First-principles data

r2SCAN, from the Fermi surface predicts that CaV$_{3}$O$_{6}$ (P4$_{2}$/nmc, no. 137) has an average unscreened plasma frequency of 1.36 eV. DD-RSH-CAM predicts that Sn on As's site in orpiment (As2S3) (P21/c) (site 4e at 0.38 0.18 0.01) has a (+/0) level relative to the valence band maximum of 0.96 eV, a (+/0) level's depth below the conduction band minimum of 2.07 eV, a (0/-) level relative to the valence band maximum of 1.28 eV and a (0/-) level's depth below the conduction band minimum of 1.75 eV. r2SCAN with HSE06 band edges predicts that a zirconium-for-lutetium substitution (Zr$_\text{Lu}$) in beta-lutetium pyrosilicate (at the defect's most favorable μ limit) has a defect formation energy E^f for a mid-gap Fermi level of -0.52 eV. r2SCAN+rVV10 gives B2 YAg(110) deposited on α-W(110) a work of separation of 3.36 J m⁻², a d$_{min}$ (film–substrate) of 2.87 Å and a contact potential difference Φ(film) − Φ(substrate) of -1.61 eV. r2SCAN and HSE06 predicts that Cu3O2F2 (P21/c) has an electronic contribution to the dielectric constant of 3.57, an ionic contribution to the dielectric constant of 3.68, a n of 1.89, a birefringence of 0.065, an electronic zero-frequency reflectivity R(0) of 0.095 and a high-frequency polarizability α$_{∞}$ of 8.78 Å³ per formula unit. r2SCAN+rVV10 gives the (0001) surface plane of KZnAs (P6$_{3}$/mmc, no. 194) a valence band maximum below the vacuum level of 1.1 eV. r2SCAN predicts that CePtIn (P-62m) has a magnetic moment on the cerium atom of 0.90 μB. r2SCAN+rVV10 predicts that AsSe2 (C2) (at 300 K) has a frequency at 50% cumulative lattice thermal conductivity of 32 cm-1 and a frequency at 90% cumulative lattice thermal conductivity of 97 cm-1. r2SCAN + spin-orbit coupling predicts that BaLaCo4As4 (P4/mmm) has an orbital magnetic moment of cobalt with spins along c of 0.036 μB and a cobalt orbital moment m$_{orb}$ for S ∥ a of 0.041 μB. r2SCAN gives Mg2GeSiN4 (Pmn21) (remark: signs depend on the cell's orientation) an ionic part of the EO coefficient r$_{33}$ of -1.08 pm/V, an ionic part of the EO coefficient r$_{13}$ of 0.75 pm/V, an ionic part of the EO coefficient r$_{51}$ of 0.55 pm/V, an ionic part of the EO coefficient r$_{23}$ of 0.73 pm/V and an ionic part of the EO coefficient r$_{42}$ of 0.43 pm/V. r2SCAN gives an a-SiO$_{2}$/mostly crystalline HfO$_{2}$ interface with a layer of V oxide at a coverage of 10.9×10¹⁴ cations/cm² (remark: a learned potential made the glass; this method failed its lab check) a Δt (thickness added to the stack) of 5.461 Å. r2SCAN predicts that the (0 4 1) surface plane of SrBiO$_{2}$(NO$_{3}$) (Cm, no. 8) (remark: perhaps lowered by a distortion) has a surface energy σ of 0.5 J m⁻². r2SCAN gives Zr3NbN3 (Cmcm) an absorption cross section per unit volume of a small sphere in water from 400 to 700 nm of 17 μm²/μm³ and an absorption cross section per unit volume of a small sphere in water from 700 to 1350 nm of 5.9 μm²/μm³. r2SCAN predicts that the (0 1 1) surface plane of ScZr$_{2}$Cu$_{3}$Al$_{3}$ (Amm2, no. 38) (outermost layer ZrCuAl, subsurface Al, Cu and Zr) has a work function of 4.2 eV. r2SCAN gives Sc$_{2}$MoMn$_{3}$ (C2/m, no. 12) a DOS at E$_{F}$ of 0.86 per eV per atom. r2SCAN with HSE06 band edges predicts that a niobium-for-zirconium substitution (Nb$_\text{Zr}$) in NaRhZrO$_{4}$ (Imma, no. 74) has a ZPL position for hole capture by a center of charge 0 of 1.91 eV and a crossing-point barrier for nonradiative multiphonon hole capture by the center in charge state 0 of 0.07 eV.